DFT results

Calculations on Sc4TaFe19P12 in Pm, no. 6 with r2SCAN yield a density of states at the Fermi level with spin-orbit coupling of 0.41 per eV per atom and a cohesive energy E_c including the spin-orbit interaction of 4.85 eV atom⁻¹.
With HSE06, we obtain for Si0.75Ge0.25 on (001) Si with Ga substitution for either Ge or Si at the interface (1.69×10¹⁴ cm⁻²) (remark: the alloy is an ordered stand-in) an energy of segregation from the silicon interior to the interface of -0.17 eV, an energy to transfer the dopant from the Si0.75Ge0.25 interior to the interface of 0.04 eV and an E(impurity in Si0.75Ge0.25) − E(impurity in Si) of -0.21 eV.
Calculations on Ag2GeSiTe4 in Fmm2, no. 42 with PBEsol yield a cell volume per atom of 29.4 Å3/atom.
With r2SCAN, we obtain for ScClF6 in Cmcm, no. 63 an elastic shear modulus of 17 GPa and an elastic modulus (E) of 41 GPa.
Calculations on P-3m1 CaZn2As2(0001) on Fm-3m MgS(100) with r²SCAN+rVV10 yield a work of separation (WoS) of 0.657 J/m², a d_min (film–substrate) of 2.48 Å and an interfacial dipole of 0.900 eV.
Calculations on NbW2Si6 in C222, no. 21 with r2SCAN yield a plasma energy ħω_p of 2.94 eV, an RMS Fermi velocity of 4.59 ×10⁵ m/s, a resistivity–mean free path product (ρλ) of 27.4 ×10⁻¹⁶ Ω m², a minimum plasma frequency of 2.24 eV, a Drude plasma energy (maximum over directions) of 3.96 eV and a ρ_0λ along the best axis of 14.8 ×10⁻¹⁶ Ω m².
With r2SCAN, we obtain for NiGaSn in F-43m, no. 216 a bulk elastic modulus of 109 GPa.
Calculations on Mg3Mn5O4(BO3)4 in P1, no. 1 with r²SCAN+U yield an effective mass of electrons of 11.00 m0.